First-principles data

With r2SCAN+rVV10 with HSE06 band edges, we obtain for a hexagonal MoS2 (0001)/tetragonal Ba4Sb2O (001) heterostructure a valence offset (film less substrate) of -1.29 eV and a conduction offset (film less substrate) of -0.798 eV.
Calculations on Pnnm FeAs2(101) on Pbam PbZrO3(001) with r2SCAN+rVV10 with HSE06 band edges yield a valence offset (film less substrate) of 1.82 eV and a conduction offset (film less substrate) of -0.39 eV.